Calculated properties

the MoC gate on 1.8-nm-thick HfO$_2$ and 0.4-nm-thick SiO$_2$ with a capping plane containing 1 Sc and an oxygen plane containing 3 N was studied in VASP (PBE), where its threshold voltage equals 0.532 V, its log10 of the gate leakage equals -3.25 A/cm² and its effective work function equals 4.72 eV.